DFT results

DFT (r2SCAN) gives Mn5AgGe4 in Pmm2 (remark: the magnetic order is undecided) a net magnetic moment of 0.09 μB per formula unit. DFT (r2SCAN) predicts that potassium zinc phosphate (KZnPO4) in P2_1 has a net magnetic moment of 0.00 μB per formula unit. MS0 predicts that RuCo4Ir3 in Pmmm (remark: another spin order may be lower) has a net magnetic moment of 4.51 μB per formula unit. DFT (r2SCAN) gives Ba3SrMg4F16 in Cm a net magnetic moment of 0.00 μB per formula unit. DD-r²SCANH predicts that Cs2KMoBrCl5 in I4mm (remark: another spin order may be lower) has a net magnetic moment of 3.0 μB per formula unit. DFT-PBE gives B2 TiPd in Pm-3m a net magnetic moment of 0.00 μB per formula unit. hybrid DFT (HSE06) gives Na3Ca2TaO6 in Fddd a net magnetic moment of 0.00 μB per formula unit. DFT (r2SCAN) predicts that Ni2GaGe3 in Pn-3m has a net magnetic moment of 0.00 μB per formula unit. hybrid DFT (HSE06) gives MoO(SO4) in P-1 a net magnetic moment of 0.00 μB per formula unit. HSEsol predicts that CaCd15Zn16Se32 in I-4m2 has a net magnetic moment of 0.00 μB per formula unit. DFT (r2SCAN) gives BaCuScTe3 in Cmcm a net magnetic moment of 0.00 μB per formula unit. DFT (r2SCAN) predicts that Rb2NaCrF6 in Fm-3m has a net magnetic moment of 3.0 μB per formula unit. r²SCAN+rVV10 gives Sb2As2O3Cl6 in P-4 a net magnetic moment of 0.00 μB per formula unit. SCAN predicts that silver hexachlororhenate (Ag2ReCl6) in Fm-3m (remark: other calculations of this phase find no net moment) has a net magnetic moment of 3.00 μB per formula unit. r²SCAN+rVV10 gives Ca2Au2Bi in P4/mbm a net magnetic moment of 0.00 μB per formula unit. DFT (r2SCAN) gives Cs4MgTl4Sn8 in Immm a net magnetic moment of 0.00 μB per formula unit. DFT (r2SCAN) predicts that Ca2CoIrO6 in P21/c has a net magnetic moment of 0.00 μB per formula unit. DFT (r2SCAN) gives LiMg2Ni3Al2 in P4/mmm a net magnetic moment of 0.00 μB per formula unit. r²SCAN-L gives CaMg2VO4 in Cmmm (remark: not the ground state) a net magnetic moment of 3.00 μB per formula unit. PBE+U predicts that Cs2Mn3O4 in C2/c has a net magnetic moment of 0.00 μB per formula unit. hybrid DFT (HSE06) gives lutetium nickelate (LuNiO3) in Pnma a net magnetic moment of 1.0 μB per formula unit. DFT-PBE predicts that Li2LaTe2 in I4/mmm has a net magnetic moment of 0.00 μB per formula unit. DFT (r2SCAN) predicts that SrAs2P in C2/m has a net magnetic moment of 0.00 μB per formula unit. DFT (r2SCAN) predicts that Lu5Pt9ZnSn4 in I-4 has a net magnetic moment of 0.00 μB per formula unit. DFT (r2SCAN) gives BiCoIrO6 in P312 a net magnetic moment of 0.00 μB per formula unit. r²SCAN+rVV10 gives In2GeTe4 in P1 a net magnetic moment of 0.00 μB per formula unit. r²SCAN+rVV10 predicts that In2Bi in P6_3/mmc has a net magnetic moment of 0.00 μB per formula unit. DFT (r2SCAN) predicts that Ra2AcOsO6 in Fm-3m has a net magnetic moment of 0.00 μB per formula unit. r²SCAN+U predicts that KCe2Br6 in C2/m has a net magnetic moment of 3.00 μB per formula unit. B3LYP gives NaGeTaO5 in C2/c a net magnetic moment of 0.00 μB per formula unit. DFT (r2SCAN) predicts that Cr3IrN in Pm-3m has a net magnetic moment of 1.69 μB per formula unit. DFT (r2SCAN) gives BaMnCoGa2P in P4/nmm a net magnetic moment of 0.00 μB per formula unit.